When LaNi₂Ir in R3̄m is calculated with DFT (r2SCAN), the stiffness coefficient c11 is 273 GPa, the stiffness coefficient c12 is 102 GPa, the stiffness coefficient c13 is 55.4 GPa, the stiffness coefficient c33 is 182 GPa, the stiffness coefficient c44 is 10.0 GPa and the stiffness coefficient c14 is 4.8 GPa.
When CuGeTeO6 in C2/c is calculated with DFT (r2SCAN), the stiffness coefficient c46 is -0.6 GPa.
We ran r²SCAN+rVV10 on YPTeS3 in P-1 and found that its stiffness coefficient c44 is 9.6 GPa, its stiffness coefficient c55 is 14.2 GPa, its stiffness coefficient c66 is 13.8 GPa, its stiffness coefficient c14 is 2.6 GPa, its stiffness coefficient c15 is -8.9 GPa and its stiffness coefficient c16 is -12.9 GPa.
We ran DFT (r2SCAN) on Sc₃Mg₂Ru in P4/mmm and found that its stiffness coefficient c11 is 156 GPa, its stiffness coefficient c12 is 24.8 GPa, its stiffness coefficient c13 is 48.3 GPa, its stiffness coefficient c33 is 67.9 GPa, its stiffness coefficient c44 is 55.9 GPa and its stiffness coefficient c66 is 26.6 GPa.
When Al₅P₃Se₃ in Pmm2 is calculated with DFT (r2SCAN), the stiffness coefficient c11 is 132 GPa, the stiffness coefficient c12 is 16.9 GPa, the stiffness coefficient c13 is 42.8 GPa, the stiffness coefficient c22 is 121 GPa, the stiffness coefficient c23 is 40.5 GPa and the stiffness coefficient c33 is 92.7 GPa.
When Mo₂Se₃S in P6̄m2 is calculated with r²SCAN+rVV10 and r²SCAN, the stiffness coefficient c11 is 197 GPa, the stiffness coefficient c12 is 49.0 GPa, the stiffness coefficient c13 is 11.1 GPa, the stiffness coefficient c33 is 48.1 GPa and the stiffness coefficient c44 is 15.6 GPa.
We ran r²SCAN+rVV10 on Mg2In3Bi4 in C2/m (remark: elastically unstable) and found that its stiffness coefficient c46 is 5.6 GPa.
When SrLaZnRuO₆ in Pc is calculated with DFT (r2SCAN), the stiffness coefficient c44 is 77.9 GPa, the stiffness coefficient c55 is 74.7 GPa, the stiffness coefficient c66 is 51.9 GPa, the stiffness coefficient c15 is -4.8 GPa, the stiffness coefficient c25 is -0.1 GPa and the stiffness coefficient c35 is 1.6 GPa.
We ran DFT (r2SCAN) on Nb₂Co₃Ir₃ in Pm and found that its stiffness coefficient c46 is 0.7 GPa.
We ran r²SCAN+rVV10 on C₆H₁₂CoN₈O₈ in P1̄ and found that its stiffness coefficient c44 is 10.6 GPa, its stiffness coefficient c55 is 10.0 GPa, its stiffness coefficient c66 is 7.9 GPa, its stiffness coefficient c14 is 4.0 GPa, its stiffness coefficient c15 is 4.5 GPa and its stiffness coefficient c16 is -0.9 GPa.
When Pd₄AuSn in C2/m is calculated with DFT (r2SCAN), the stiffness coefficient c11 is 231 GPa, the stiffness coefficient c12 is 157 GPa, the stiffness coefficient c13 is 123 GPa, the stiffness coefficient c22 is 199 GPa, the stiffness coefficient c23 is 152 GPa and the stiffness coefficient c33 is 203 GPa.
We ran r²SCAN+rVV10 on Ba₃Ta₂O₇ in Cmmm (remark: elastically unstable) and found that its stiffness coefficient c44 is -2.0 GPa, its stiffness coefficient c55 is 49.9 GPa and its stiffness coefficient c66 is 2.2 GPa.
We ran DFT (r2SCAN) on Pb₃ZrTi₂O₉ in Cm and found that its stiffness coefficient c11 is 119 GPa, its stiffness coefficient c12 is 66.0 GPa, its stiffness coefficient c13 is 64.7 GPa, its stiffness coefficient c22 is 249 GPa, its stiffness coefficient c23 is 77.9 GPa and its stiffness coefficient c33 is 231 GPa.
When Sc₁₁Nb₃O₂₄ in P1 is calculated with DFT (r2SCAN), the stiffness coefficient c45 is 9.7 GPa, the stiffness coefficient c46 is 9.8 GPa and the stiffness coefficient c56 is 16.2 GPa.
When zero-dimensional perovskite Cs4PbBr6 in R-3c is calculated with r²SCAN+rVV10, the stiffness coefficient c11 is 22.2 GPa, the stiffness coefficient c12 is 9.3 GPa, the stiffness coefficient c13 is 9.6 GPa, the stiffness coefficient c33 is 27.9 GPa, the stiffness coefficient c44 is 9.9 GPa and the stiffness coefficient c14 is -0.3 GPa.
When Ni₆Zn₅Ga in P2/m is calculated with DFT (r2SCAN), the stiffness coefficient c11 is 305 GPa, the stiffness coefficient c12 is 131 GPa, the stiffness coefficient c13 is 79.0 GPa, the stiffness coefficient c22 is 266 GPa, the stiffness coefficient c23 is 119 GPa and the stiffness coefficient c33 is 315 GPa.